Simulation summary

monoclinic Zn$_2$Pt$_3$O$_8$ [C2/m]
functional: r²SCAN
remark: elastically unstable
elastic tensor component C$_{46}$: -23.6 GPa

C14H14O2S [Pc]
functional: r2SCAN+rVV10
elastic tensor component C$_{11}$: 18.9 GPa
elastic tensor component C$_{12}$: 8.7 GPa
elastic tensor component C$_{13}$: 6.2 GPa
elastic tensor component C$_{22}$: 17.2 GPa
elastic tensor component C$_{23}$: 6.6 GPa
elastic tensor component C$_{33}$: 20.4 GPa